Computed values

Bi2In2Se5 (P-3m1) by r²SCAN+rVV10 -> G-modulus 19 GPa, modulus of elasticity in tension 50 GPa
C4H7ON (P-1) by r²SCAN+rVV10 -> G-modulus 6.9 GPa, modulus of elasticity in tension 17.6 GPa, ν 0.28, crystallographic density Dx 1.40 g/cm³, inverse volume compressibility 12.3 GPa, universal anisotropy 5.5